r2SCAN+rVV10 with HSE06 band edges gives a vacancy on the Te sublattice (VTe) in Cd2ZnTe3 in Cc (on the 4a site, fractional coordinates 0.14, 0.08, 0.38) (remark: further charges may be stable) a ZPL position for hole capture by a center of charge +1 of 1.15 eV and a classical barrier for nonradiative hole capture in charge state +1 of 0.00 eV.

r2SCAN+rVV10 with HSE06 band edges gives a K dopant on a Ra site (KRa) in Ra2SrSe3 in P-3m1 (remark: further charges may be stable) a 0–0 transition energy for electron capture starting from charge state 0 of 2.47 eV, a d_FC (electron capture, initial charge state 0) of 0.47 eV, an average phonon energy ⟨ħω⟩ for electron trapping at a defect of charge 0 of 16 meV, a lower bound to the Huang-Rhys S factor for electron capture at a centre in charge state 0 of 30.0, a configuration-coordinate crossing-point barrier for electron capture by the 0 charge state of 2.13 eV and a peak photon energy emitted if electron capture by the 0 charge state is radiative of 2.00 eV.

r2SCAN+rVV10 with HSE06 band edges predicts that a vacancy on the Ge sublattice (VGe) in GeP2 in Pbam (4h site at (0.2, 0.77, 0.5)) (remark: further charges may be stable) has a ZPL position for hole capture by a center of charge -1 of 1.32 eV, a Franck-Condon shift d_FC for capture of a hole by a center of charge -1 of 0.17 eV, an average phonon energy for hole capture in charge state -1 of 31 meV, a lower bound on the HR factor for hole capture at charge -1 of 5.4, a classical barrier for nonradiative hole capture in charge state -1 of 1.99 eV and a luminescence band maximum for radiative capture of a hole by the defect with charge -1 of 1.15 eV.

r2SCAN with HSE06 band edges predicts that a P-on-Si antisite defect (PSi) in SrSi7P10 in P1 (on the 1a site, fractional coordinates 0.67, 0.38, 0.17) (remark: further charges may be stable) has a ZPL position for hole capture by a center of charge -1 of 1.10 eV, a Franck-Condon shift d_FC for capture of a hole by a center of charge -1 of 0.29 eV, an average phonon energy for hole capture in charge state -1 of 30 meV, a lower bound on the HR factor for hole capture at charge -1 of 9.4, a classical barrier for nonradiative hole capture in charge state -1 of 0.58 eV and a luminescence band maximum for radiative capture of a hole by the defect with charge -1 of 0.81 eV.

r2SCAN with HSE06 band edges gives an Al dopant on a Ge site (AlGe) in BaGeSi3O9 in P-6c2 (remark: further charges may be stable) a 0–0 transition energy for electron capture starting from charge state 0 of 4.30 eV, a d_FC (electron capture, initial charge state 0) of 1.26 eV, an average phonon energy ⟨ħω⟩ for electron trapping at a defect of charge 0 of 84 meV, a lower bound to the Huang-Rhys S factor for electron capture at a centre in charge state 0 of 14.9, a configuration-coordinate crossing-point barrier for electron capture by the 0 charge state of 1.83 eV and a peak photon energy emitted if electron capture by the 0 charge state is radiative of 3.04 eV.

r2SCAN with HSE06 band edges predicts that an Al dopant on a Ge site (AlGe) in K2Ge(IO3)6 in R-3 has a 0–0 transition energy for electron capture starting from charge state 0 of 3.66 eV, a d_FC (electron capture, initial charge state 0) of 1.46 eV, an average phonon energy ⟨ħω⟩ for electron trapping at a defect of charge 0 of 48 meV, a lower bound to the Huang-Rhys S factor for electron capture at a centre in charge state 0 of 30.6, a configuration-coordinate crossing-point barrier for electron capture by the 0 charge state of 0.83 eV and a peak photon energy emitted if electron capture by the 0 charge state is radiative of 2.20 eV.

r2SCAN with HSE06 band edges predicts that K on Ba's site in Ba3(AsO4)2 in R-3m (site 6c at 0 0 0.21) (remark: further charges may be stable) has a 0–0 transition energy for electron capture starting from charge state 0 of 4.94 eV, a d_FC (electron capture, initial charge state 0) of 1.73 eV, an average phonon energy ⟨ħω⟩ for electron trapping at a defect of charge 0 of 51 meV, a lower bound to the Huang-Rhys S factor for electron capture at a centre in charge state 0 of 33.7, a configuration-coordinate crossing-point barrier for electron capture by the 0 charge state of 1.49 eV and a peak photon energy emitted if electron capture by the 0 charge state is radiative of 3.21 eV.

r2SCAN with HSE06 band edges gives a Si interstitial (Si_i) in alpha-SrSiO3 (remark: further charges may be stable) a ZPL position for hole capture by a center of charge +1 of 4.44 eV, a Franck-Condon shift d_FC for capture of a hole by a center of charge +1 of 2.11 eV, an average phonon energy for hole capture in charge state +1 of 49 meV, a classical barrier for nonradiative hole capture in charge state +1 of 0.65 eV, a luminescence band maximum for radiative capture of a hole by the defect with charge +1 of 2.33 eV and an emission FWHM at 300 K for hole capture in charge state +1 of 0.88 eV.

r2SCAN with HSE06 band edges predicts that a Ni dopant on a Mg site (NiMg) in double perovskite La2MgGeO6 (remark: further charges may be stable) has a 0–0 transition energy for electron capture starting from charge state +2 of 4.46 eV, a d_FC (electron capture, initial charge state +2) of 0.98 eV, an average phonon energy ⟨ħω⟩ for electron trapping at a defect of charge +2 of 68 meV, a lower bound to the Huang-Rhys S factor for electron capture at a centre in charge state +2 of 14.4, a configuration-coordinate crossing-point barrier for electron capture by the +2 charge state of 3.08 eV and a peak photon energy emitted if electron capture by the +2 charge state is radiative of 3.48 eV.

r2SCAN+rVV10 with HSE06 band edges gives a P dopant on a S site (PS) in GaS in P-6m2 (Wyckoff position 2i (2/3, 1/3, 0.15)) a 0–0 transition energy for electron capture starting from charge state 0 of 1.87 eV, a d_FC (electron capture, initial charge state 0) of 0.35 eV, an average phonon energy ⟨ħω⟩ for electron trapping at a defect of charge 0 of 25 meV, a lower bound to the Huang-Rhys S factor for electron capture at a centre in charge state 0 of 13.8, a configuration-coordinate crossing-point barrier for electron capture by the 0 charge state of 1.63 eV and a peak photon energy emitted if electron capture by the 0 charge state is radiative of 1.52 eV.

r2SCAN with HSE06 band edges gives a Ca-on-Ge antisite defect (CaGe) in Ca2GeSiN4 in I-4 a 0–0 transition energy for electron capture starting from charge state -1 of 2.99 eV, a d_FC (electron capture, initial charge state -1) of 1.03 eV, an average phonon energy ⟨ħω⟩ for electron trapping at a defect of charge -1 of 64 meV, a configuration-coordinate crossing-point barrier for electron capture by the -1 charge state of 0.93 eV, a peak photon energy emitted if electron capture by the -1 charge state is radiative of 1.96 eV and a full width at half maximum of the emission band at 300 K for electron capture at charge -1 of 0.66 eV.

r2SCAN+rVV10 with HSE06 band edges predicts that a Se-on-S antisite defect (SeS) in GeSeS in P21/c has a 0–0 transition energy for electron capture starting from charge state +1 of 2.45 eV, a d_FC (electron capture, initial charge state +1) of 0.48 eV, an average phonon energy ⟨ħω⟩ for electron trapping at a defect of charge +1 of 24 meV, a lower bound to the Huang-Rhys S factor for electron capture at a centre in charge state +1 of 20.4, a configuration-coordinate crossing-point barrier for electron capture by the +1 charge state of 2.00 eV and a peak photon energy emitted if electron capture by the +1 charge state is radiative of 1.97 eV.

r2SCAN with HSE06 band edges predicts that a vacancy on the P sublattice (VP) in InAlP2 in I-42d (remark: further charges may be stable) has a ZPL position for hole capture by a center of charge -1 of 1.49 eV, a Franck-Condon shift d_FC for capture of a hole by a center of charge -1 of 0.44 eV, an average phonon energy for hole capture in charge state -1 of 21 meV, a lower bound on the HR factor for hole capture at charge -1 of 20.7, a classical barrier for nonradiative hole capture in charge state -1 of 0.62 eV and a luminescence band maximum for radiative capture of a hole by the defect with charge -1 of 1.05 eV.

r2SCAN+rVV10 with HSE06 band edges predicts that interstitial P in In8As7P in F-43m has a ZPL position for hole capture by a center of charge 0 of 0.32 eV and a Franck-Condon shift d_FC for capture of a hole by a center of charge 0 of 0.31 eV.

r2SCAN with HSE06 band edges predicts that a F interstitial (F_i) in LiTaF6 in R-3 has a 0–0 transition energy for electron capture starting from charge state 0 of 5.33 eV, an average phonon energy ⟨ħω⟩ for electron trapping at a defect of charge 0 of 56 meV, a peak photon energy emitted if electron capture by the 0 charge state is radiative of 3.11 eV and a full width at half maximum of the emission band at 300 K for electron capture at charge 0 of 0.93 eV.

r2SCAN+rVV10 with HSE06 band edges predicts that a Se-on-Cd antisite defect (SeCd) in Cd2TeSe in I-42d (remark: further charges may be stable) has a 0–0 transition energy for electron capture starting from charge state +1 of 1.23 eV, a d_FC (electron capture, initial charge state +1) of 0.52 eV, an average phonon energy ⟨ħω⟩ for electron trapping at a defect of charge +1 of 16 meV, a lower bound to the Huang-Rhys S factor for electron capture at a centre in charge state +1 of 33.2, a configuration-coordinate crossing-point barrier for electron capture by the +1 charge state of 0.24 eV and a peak photon energy emitted if electron capture by the +1 charge state is radiative of 0.71 eV.

r2SCAN with HSE06 band edges predicts that B on Si's site in anorthite (CaAl2Si2O8) in P-1 (site 2i at 0.4 0.76 0.45) (remark: further charges may be stable) has a 0–0 transition energy for electron capture starting from charge state 0 of 4.61 eV, a d_FC (electron capture, initial charge state 0) of 1.64 eV, an average phonon energy ⟨ħω⟩ for electron trapping at a defect of charge 0 of 91 meV, a lower bound to the Huang-Rhys S factor for electron capture at a centre in charge state 0 of 18.1, a configuration-coordinate crossing-point barrier for electron capture by the 0 charge state of 1.34 eV and a peak photon energy emitted if electron capture by the 0 charge state is radiative of 2.97 eV.

r2SCAN with HSE06 band edges predicts that a Ge dopant on a Sb site (GeSb) in AgSbF6 in Ia-3 (remark: further charges may be stable) has a 0–0 transition energy for electron capture starting from charge state 0 of 2.28 eV, a d_FC (electron capture, initial charge state 0) of 1.04 eV, an average phonon energy ⟨ħω⟩ for electron trapping at a defect of charge 0 of 51 meV, a configuration-coordinate crossing-point barrier for electron capture by the 0 charge state of 0.36 eV, a peak photon energy emitted if electron capture by the 0 charge state is radiative of 1.23 eV and a full width at half maximum of the emission band at 300 K for electron capture at charge 0 of 0.63 eV.

r2SCAN+rVV10 with HSE06 band edges predicts that a Sc interstitial (Sc_i) in spinel CdSc2Se4 (remark: further charges may be stable) has a ZPL position for hole capture by a center of charge +2 of 1.02 eV, a Franck-Condon shift d_FC for capture of a hole by a center of charge +2 of 0.44 eV, a luminescence band maximum for radiative capture of a hole by the defect with charge +2 of 0.58 eV and an emission FWHM at 300 K for hole capture in charge state +2 of 0.36 eV.

HSE06 hybrid DFT gives a H interstitial (H_i) in ferroelectric LiNbO3 a ZPL position for hole capture by a center of charge 0 of 4.34 eV, a Franck-Condon shift d_FC for capture of a hole by a center of charge 0 of 0.82 eV, an average phonon energy for hole capture in charge state 0 of 93 meV, a lower bound on the HR factor for hole capture at charge 0 of 8.7, a classical barrier for nonradiative hole capture in charge state 0 of 3.80 eV and a luminescence band maximum for radiative capture of a hole by the defect with charge 0 of 3.52 eV.

HSE06 hybrid DFT predicts that an O interstitial (O_i) in wolframite-type ScNbO4 has a 0–0 transition energy for electron capture starting from charge state +1 of 3.95 eV, a d_FC (electron capture, initial charge state +1) of 1.73 eV, a peak photon energy emitted if electron capture by the +1 charge state is radiative of 2.22 eV and a full width at half maximum of the emission band at 300 K for electron capture at charge +1 of 0.89 eV.

DD-RSH-CAM predicts that interstitial Hf in HfSiO4 in I41/amd has a 0–0 transition energy for electron capture starting from charge state +4 of 4.58 eV, an average phonon energy ⟨ħω⟩ for electron trapping at a defect of charge +4 of 56 meV and a full width at half maximum of the emission band at 300 K for electron capture at charge +4 of 0.78 eV.

r2SCAN with HSE06 band edges predicts that a N dopant on a Ge site (NGe) in zinc-blende GeSi in F-43m has a ZPL position for hole capture by a center of charge -1 of 0.62 eV, a Franck-Condon shift d_FC for capture of a hole by a center of charge -1 of 0.18 eV, an average phonon energy for hole capture in charge state -1 of 28 meV, a lower bound on the HR factor for hole capture at charge -1 of 6.3, a classical barrier for nonradiative hole capture in charge state -1 of 0.28 eV and a luminescence band maximum for radiative capture of a hole by the defect with charge -1 of 0.44 eV.

r2SCAN with HSE06 band edges gives a vacancy on the N sublattice (VN) in Sr(SCN)2 in C2/c (remark: further charges may be stable) a 0–0 transition energy for electron capture starting from charge state +1 of 2.87 eV, a d_FC (electron capture, initial charge state +1) of 0.76 eV, an average phonon energy ⟨ħω⟩ for electron trapping at a defect of charge +1 of 77 meV, a configuration-coordinate crossing-point barrier for electron capture by the +1 charge state of 1.45 eV, a peak photon energy emitted if electron capture by the +1 charge state is radiative of 2.10 eV and a full width at half maximum of the emission band at 300 K for electron capture at charge +1 of 0.60 eV.